Formula, Functional, Density of states effective mass of holes [m₀], Hole effective density of states (Nv) at 300 K [cm^-3], VB1–VB2 splitting [eV]
kaolinite Al₂Si₂O₅(OH)₄, r2SCAN+rVV10, 15, 1.4e+21, 0.01